Simulation summary

A neutral Ti antisite on the W site in MoTe₈TiW₂ (No. 187) (36-site supercell) was studied in DFT-r2SCAN, where its density of states N(E) averaged over approximately E_F ± 0.4 eV equals 0.362 states/eV per atom.
Within DFT-r2SCAN, CdSnAs2 (Ama2) (+1.5% biaxial strain in the (001) plane) is found to have a density of states N(E) averaged over approximately E_F ± 0.4 eV of 0.112 states/eV per atom, a ΔE vs. the undeformed cell of 2.292 meV/atom and an average in-plane normal stress (+ tensile, − compressive) of 0.908 GPa.
Within DFT-PBEsol, AsGa₆N₂P₃ (No. 156) is found to have a density of states N(E) averaged over approximately E_F ± 0.4 eV of 0.066 states/eV per atom, a G_VRH of 48.97 GPa, a polycrystalline Young's modulus (Hill) of 125.3 GPa, a second-order elastic constant C11 of 155.1 GPa, a second-order elastic constant C12 of 67.95 GPa and a second-order elastic constant C13 of 49.62 GPa.
A neutral Ni vacancy in Al₉Ni₂Sr (No. 191) (24-site supercell) was studied in DFT-PBEsol, where its density of states N(E) averaged over approximately E_F ± 0.4 eV equals 0.340 states/eV per atom.
Within OFR2, Mo₃Se₄Te₄V (No. 6) is found to have a density of states N(E) averaged over approximately E_F ± 0.4 eV of 0.383 states/eV per atom.
Mo3PdSe8 (R-3) was studied in DFT (LDA), where its density of states N(E) averaged over approximately E_F ± 0.4 eV equals 0.771 states/eV per atom, its near-E_F spin polarization equals -6.67 % and its maximum spin magnetic moment on a single atom equals 0.918 Bohr magnetons.
A neutral Sc vacancy in ScZn₂ (No. 194) (36-site supercell) was studied in DFT-r2SCAN, where its density of states N(E) averaged over approximately E_F ± 0.4 eV equals 0.681 states/eV per atom.
A neutral Zn vacancy (next to 5 Ni, 8 Zn and 1 Zr) in Ni₅Zn₇Zr (No. 5) (26-site supercell) was studied in OFR2, where its density of states N(E) averaged over approximately E_F ± 0.4 eV equals 0.591 states/eV per atom.
Fe₃Ge₅Se₂Te₆ (No. 8) was studied in DFT-PBEsol, where its density of states N(E) averaged over approximately E_F ± 0.4 eV equals 0.659 states/eV per atom, its near-E_F spin polarization equals -32.57 % and its maximum spin magnetic moment on a single atom equals 2.063 Bohr magnetons.
Within revTPSS, C₃Hf₄N₃Y₂ (No. 10) (m/n superlattice, m = 1, n = 1) is found to have a density of states N(E) averaged over approximately E_F ± 0.4 eV of 0.165 states/eV per atom.
Nb3W (Pm-3n) was studied in AM05, where its density of states N(E) averaged over approximately E_F ± 0.4 eV equals 1.208 states/eV per atom.
Within v2-sregTM, Ge3Bi2Se6 (R3m) (at 0.5 GPa) is found to have a density of states N(E) averaged over approximately E_F ± 0.4 eV of 0.191 states/eV per atom.
Ag₂Al (No. 69) was studied in WC, where its density of states N(E) averaged over approximately E_F ± 0.4 eV equals 0.237 states/eV per atom.
Within rev-vdW-DF2, Ge₄HfNb₃Ta₄ (No. 38) is found to have a density of states N(E) averaged over approximately E_F ± 0.4 eV of 0.518 states/eV per atom.
Within HISS, Pd₄Sn (No. 10) (remark: doubtful: it relaxed to a cell whose proportions differ from the given one's by over 8%) is found to have a density of states N(E) averaged over approximately E_F ± 0.4 eV of 0.274 states/eV per atom.
BeGeTe₄Tl₂ (No. 121) (I-42m atomic arrangement with 33% mixed pairs) was studied in PBEsol+D3(BJ), where its density of states N(E) averaged over approximately E_F ± 0.4 eV equals 0.307 states/eV per atom.
Within DFT-PBEsol, C₆Si₃Ta₂Ti (No. 156) is found to have a density of states N(E) averaged over approximately E_F ± 0.4 eV of 0.310 states/eV per atom.
Nb₃Se (No. 223) was studied in DFT-r2SCAN, where its density of states N(E) averaged over approximately E_F ± 0.4 eV equals 0.540 states/eV per atom, its G_VRH equals 77.79 GPa, its polycrystalline Young's modulus (Hill) equals 202.0 GPa, its second-order elastic constant C11 equals 271.7 GPa, its second-order elastic constant C12 equals 114.9 GPa and its second-order elastic constant C44 equals 77.38 GPa.
AgIn₄LaMg (No. 123) was studied in DFT-r2SCAN, where its density of states N(E) averaged over approximately E_F ± 0.4 eV equals 0.390 states/eV per atom, its largest normal-mode wavenumber at the simulation cell's Brillouin-zone center equals 199.3 cm⁻¹ and its LaAgIn₅–LaAgMg₅ mixing energy (P4/mmm endmembers as reference) equals -49.56 meV/atom.
Rh₃Ru (No. 139) was studied in DFT-PBEsol, where its density of states N(E) averaged over approximately E_F ± 0.4 eV equals 1.185 states/eV per atom.
MgO₈Ti₄ (No. 119) was studied in GFN1-xTB (tight binding), where its density of states N(E) averaged over approximately E_F ± 0.4 eV equals 0.829 states/eV per atom.
Within DFT (LDA), Au₉CdIn₂ (No. 164) is found to have a density of states N(E) averaged over approximately E_F ± 0.4 eV of 0.323 states/eV per atom.
Within r2SCAN+SOC, Cu₅Rh₂ (No. 2) is found to have a density of states N(E) averaged over approximately E_F ± 0.4 eV of 0.913 states/eV per atom.
Within vdW-DF2, Al₃B₅N₅P₃ (No. 156) is found to have a density of states N(E) averaged over approximately E_F ± 0.4 eV of 0.291 states/eV per atom.
AgAuEu₂Mg₄ (No. 38) was studied in DFT-r2SCAN, where its density of states N(E) averaged over approximately E_F ± 0.4 eV equals 1.640 states/eV per atom, its near-E_F spin polarization equals 69.79 %, its G_VRH equals 22.37 GPa, its polycrystalline Young's modulus (Hill) equals 56.84 GPa, its largest normal-mode wavenumber at the simulation cell's Brillouin-zone center equals 233.5 cm⁻¹ and its maximum spin magnetic moment on a single atom equals 6.930 Bohr magnetons.
Al₄Au₇Hf₄Pt (No. 44) (dopants on nearby sites) was studied in r2SCAN-L, where its density of states N(E) averaged over approximately E_F ± 0.4 eV equals 0.290 states/eV per atom.
Within MS-PBEl, P substituting for N (site 2 of 3) in Nb6CN5 (P-6m2) (1 in 20) is found to have a density of states N(E) averaged over approximately E_F ± 0.4 eV of 0.296 states/eV per atom.
Within MS-PBEl, InLu₂Mg₂Y (No. 156) is found to have a density of states N(E) averaged over approximately E_F ± 0.4 eV of 0.732 states/eV per atom and a Mg₂Y₃In–Mg₂Lu₃In mixing energy (P-3m1 endmembers as reference) of -0.774 meV/atom.
A Mn-for-W substitution (site 1 of 2) in ordered W₁.₅Mo₁.₅Al (No. 25) (1 out of 12) was studied in DFT-HSE06, where its density of states N(E) averaged over approximately E_F ± 0.4 eV equals 0.375 states/eV per atom.
Ca₂CdCuGa₆ (No. 21) was studied in vdW-DF3-opt2, where its density of states N(E) averaged over approximately E_F ± 0.4 eV equals 0.290 states/eV per atom.
Within HSE12s, InPd₂ (No. 62) is found to have a density of states N(E) averaged over approximately E_F ± 0.4 eV of 0.327 states/eV per atom.
Within r2SCAN+D4, Au3GaSe4 (I-42m) is found to have a density of states N(E) averaged over approximately E_F ± 0.4 eV of 0.492 states/eV per atom.